Within r2SCAN with HSE06 band edges, a Si atom occupying an Al lattice site in 2H delafossite CuAlO2 (in the growth regime where the defect forms most readily) is found to have a defect formation energy at mid-gap of 2.03 eV.
A La atom occupying a Sr lattice site in Sr3TeS2 (No. 71) (4i site at (0, 0, 0.32), under the growth conditions most favorable for the defect) was studied in r2SCAN+rVV10 with HSE06 band edges, where its defect formation energy at mid-gap equals -0.52 eV.
A Ce atom occupying a Mg lattice site in MgCN2 (No. 166) (in the growth regime where the defect forms most readily) was studied in r2SCAN with HSE06 band edges, where its defect formation energy at mid-gap equals 1.77 eV.
Within r2SCAN with HSE06 band edges, Sc vacancy in Sc2TeO6 (P42/mnm) (in the growth that favours it most) (remark: further charges may be stable) is found to have a defect formation energy at mid-gap of 3.55 eV.
Within r2SCAN+rVV10 with HSE06 band edges, a N atom occupying a Te lattice site in BiSbTe3 (No. 160) (Wyck. 3a, frac. coords. 0 0 0.82, most defect-favoring growth limit) is found to have a defect formation energy at mid-gap of 2.79 eV.
Within r2SCAN with HSE06 band edges, a F atom occupying an O lattice site in Ba2Hf3O8 (No. 12) (8j site at (0.09, 0.22, 0.89), most favorable growth conditions for the defect) is found to have a defect formation energy at mid-gap of -1.28 eV.
O on P's site in BeCdGe2P4 (I-4) (in the growth that favours it most) was studied in r2SCAN with HSE06 band edges, where its defect formation energy at mid-gap equals 2.93 eV.
A Cl atom occupying an O lattice site in hexagonal Y2O2S (No. 164) (in the growth regime where the defect forms most readily) was studied in r2SCAN with HSE06 band edges, where its defect formation energy at mid-gap equals 0.90 eV.